| crystal | space group | theory | result |
|---|---|---|---|
| Rb2Li2NpSe4 | C2/m, No. 12 | r²SCAN+rVV10 shifted to the HSE06 gap | n_∞ 2.20; electronic part of the relative permittivity (ε_el) 4.84; index of refraction at 589 nm 2.36; birefringence in the long-wavelength limit 0.125; Δn(589 nm) 0.193; direct absorption onset at α = 1 μm⁻¹ 2.44 eV |
| K3HTe | Pm-3m, No. 221 | r²SCAN+rVV10 shifted to the HSE06 gap | n_∞ 1.93; electronic part of the relative permittivity (ε_el) 3.74; index of refraction at 589 nm 2.03; V_d 13; direct absorption onset at α = 1 μm⁻¹ 4.11 eV; calculated blueshift of the absorption onset from the bandgap 0.21 eV |
| CrON | C2/m, No. 12 | r²SCAN shifted to the HSE06 gap | n_∞ 3.70; electronic part of the relative permittivity (ε_el) 13.7; index of refraction at 589 nm 4.16; birefringence in the long-wavelength limit 0.592 |
| K2Li2CeSe4 | C2/m, No. 12 | r²SCAN+rVV10 shifted to the HSE06 gap | n_∞ 2.30; electronic part of the relative permittivity (ε_el) 5.29; index of refraction at 589 nm 2.69; birefringence in the long-wavelength limit 0.141; Δn(589 nm) 0.360; direct absorption onset at α = 1 μm⁻¹ 2.21 eV |
| hexagonal perovskite Ba3MgSb2O9 | - | r²SCAN shifted to the HSE06 gap | n_∞ 1.89; electronic part of the relative permittivity (ε_el) 3.58; index of refraction at 589 nm 1.92; birefringence in the long-wavelength limit 0.010; Δn(589 nm) 0.011; V_d 46 |
| Li2PtH6 | Fm-3m | r²SCAN shifted to the HSE06 gap | n_∞ 2.02; electronic part of the relative permittivity (ε_el) 4.06; index of refraction at 589 nm 2.07; V_d 28; direct absorption onset at α = 1 μm⁻¹ 5.64 eV; calculated blueshift of the absorption onset from the bandgap 1.73 eV |
| CsGdFeO3 | P2_1/m, No. 11 | r²SCAN+U shifted to the HSE06 gap | n_∞ 1.93; electronic part of the relative permittivity (ε_el) 3.73; index of refraction at 589 nm 2.00; birefringence in the long-wavelength limit 0.153; Δn(589 nm) 0.197; direct absorption onset at α = 1 μm⁻¹ 2.67 eV |
| K2BeSnF6 | P1, No. 1 | r²SCAN shifted to the HSE06 gap | n_∞ 1.46; electronic part of the relative permittivity (ε_el) 2.14; index of refraction at 589 nm 1.48; birefringence in the long-wavelength limit 0.015; Δn(589 nm) 0.019; V_d 39 |
| C18H14BrNO2 | P-1, No. 2 | r²SCAN+rVV10 shifted to the HSE06 gap | n_∞ 1.93; electronic part of the relative permittivity (ε_el) 3.74; index of refraction at 589 nm 2.08; birefringence in the long-wavelength limit 0.695; Δn(589 nm) 0.945; direct absorption onset at α = 1 μm⁻¹ 3.04 eV |
| Ba2AmSbO6 | R-3, No. 148 | r²SCAN shifted to the HSE06 gap | n_∞ 1.96; electronic part of the relative permittivity (ε_el) 3.84; index of refraction at 589 nm 2.02; birefringence in the long-wavelength limit 0.011; Δn(589 nm) 0.028; V_d 15 |
| C11H11N3S2 | P-1, No. 2 | r²SCAN+rVV10 shifted to the HSE06 gap | n_∞ 1.86; electronic part of the relative permittivity (ε_el) 3.45; index of refraction at 589 nm 1.92; birefringence in the long-wavelength limit 0.196; Δn(589 nm) 0.224; V_d 18 |
| Ca3USc2P6 | C2/m | r²SCAN shifted to the HSE06 gap + spin-orbit coupling | n_∞ 3.48; electronic part of the relative permittivity (ε_el) 12.1; index of refraction at 589 nm 4.12; birefringence in the long-wavelength limit 0.319; Δn(589 nm) 0.433; direct absorption onset at α = 1 μm⁻¹ 1.37 eV |
| Li3NpSb2Se6 | C2/m, No. 12 | r²SCAN shifted to the HSE06 gap | n_∞ 3.11; electronic part of the relative permittivity (ε_el) 9.65; index of refraction at 589 nm 3.63; birefringence in the long-wavelength limit 0.179; Δn(589 nm) 0.295; direct absorption onset at α = 1 μm⁻¹ 2.28 eV |
| Cs3Pr2SmSe6 | C2/m, No. 12 | r²SCAN+rVV10 shifted to the HSE06 gap | n_∞ 2.28; electronic part of the relative permittivity (ε_el) 5.22; index of refraction at 589 nm 2.45; birefringence in the long-wavelength limit 0.092; Δn(589 nm) 0.132; V_d 9.3 |
| InSnS2Br | P2_1/m, No. 11 | r²SCAN+rVV10 shifted to the HSE06 gap | n_∞ 2.52; electronic part of the relative permittivity (ε_el) 6.33; index of refraction at 589 nm 2.73; birefringence in the long-wavelength limit 0.217; Δn(589 nm) 0.273; direct absorption onset at α = 1 μm⁻¹ 2.65 eV |
| NaRaSc(BO3)2 | R-3, No. 148 | r²SCAN shifted to the HSE06 gap | n_∞ 1.73; electronic part of the relative permittivity (ε_el) 3.00; index of refraction at 589 nm 1.75; birefringence in the long-wavelength limit 0.058; Δn(589 nm) 0.062; V_d 51 |